Computed values

When Y2WO6 (P2/c) is measured, the standard entropy is 155 J/(mol K). According to r2SCAN, harmonic, Y$_{2}$WO$_{6}$ (P4$_{2}$/mnm) has an upper-to-lower edge frequency ratio of the lowest phonon band gap (r2SCAN, 1 if no gap) of 1.09, a zero-point energy (r2SCAN) of 64.4 meV/atom and a r²SCAN-calculated S$_{vib}$ at 298 K of 184.5 J/(mol K).
According to r2SCAN, harmonic, CaCu5-type ThNi$_{5}$ has an upper-to-lower edge frequency ratio of the lowest phonon band gap (r2SCAN, 1 if no gap) of 1, a zero-point energy (r2SCAN) of 32.1 meV/atom and a r²SCAN-calculated S$_{vib}$ at 298 K of 197.4 J/(mol K).
At the r2SCAN, harmonic level, LaAuAl$_{4}$Ge$_{2}$ (R$\bar{3}$m) (element: Au) shows an upper-to-lower edge frequency ratio of the lowest phonon band gap (r2SCAN, 1 if no gap) of 1.17, a zero-point energy (r2SCAN) of 36.4 meV/atom, a r²SCAN-calculated S$_{vib}$ at 298 K of 243.2 J/(mol K), a centroid of the Au-projected phonon DOS calculated with r2SCAN of 112 1/cm, an Au-sublattice mean force constant at the r2SCAN level of 184 N/m and an RMS displacement of Au along one axis at 0 K (r2SCAN) of 0.0304 Å.
According to r2SCAN, harmonic, GaBF4 (Pnma) has an upper-to-lower edge frequency ratio of the lowest phonon band gap (r2SCAN, 1 if no gap) of 2.08, a zero-point energy (r2SCAN) of 70.2 meV/atom and a r²SCAN-calculated S$_{vib}$ at 298 K of 180.0 J/(mol K).